hexagonal boron nitride, vacancy-beryllium pair (V_B–Be_B) by HSE06 (remark: Be_B–v_B(-4) may not be converged; Be_B–v_B can rearrange into a lower defect; shallow levels aren't counted) → lowest stable charge state q_min -4 e
zinc-blende InP [F-43m], O on P's site next to Se on P's site by HSE06 (remark: the host may rearrange around O_P–Se_P(0); shallow levels aren't counted) → lowest stable charge state q_min 0 e
cuprite (cuprous oxide), vacancy-magnesium pair (V_O–Mg_Cu) by HSE06 (remark: shallow levels aren't counted) → lowest stable charge state q_min -1 e
monoclinic zirconia [P2_1/c], germanium-aluminum pair (Ge_Zr–Al_Zr) by HSE06 (remark: shallow levels aren't counted) → lowest stable charge state q_min -3 e
monoclinic IGZO (InGaZnO4) [P2/m], vacancy-gallium pair (V_Zn–Ga_Zn), ordered arrangement of the alloy atoms by HSE06 (remark: shallow levels aren't counted) → lowest stable charge state q_min -1 e
β-Ga2O3 [C2/m], C on O's site next to Fe on Ga's site by HSE06 (remark: shallow levels aren't counted) → lowest stable charge state q_min -2 e
bixbyite indium oxide, hydrogen-nitrogen pair (H_i–N_O) by HSE06 (remark: shallow levels aren't counted) → lowest stable charge state q_min 0 e
gallium nitride (GaN), lithium-calcium pair (Li_Ga–Ca_Ga) by HSE06 (remark: shallow levels aren't counted) → lowest stable charge state q_min -3 e